First-principles data

formula; case; functional; formation energy at the VBM for charge state +4 [eV]; formation energy at the VBM for charge state +1 [eV]; formation energy at the VBM for charge state 0 [eV]; formation energy at the VBM for charge state -1 [eV]; formation energy at the VBM for charge state -2 [eV]
normal spinel TiMg₂O₄; O self-interstitial, at the allowed chemical potentials that minimize its formation energy; r2SCAN with HSE06 band edges; 1.84; 1.73; 3.12; 6.70; 10.57